B2SbP (#115) by PET-OMAD-S (machine-learned potential) → shear sound speed (polycrystalline) 4.255 km s⁻¹, Debye characteristic temperature from elastic data 576.2 K
Cu2BeTiS4 (#111) by DD-r²SCANH with spin-orbit coupling → calculated bandgap 1.70 eV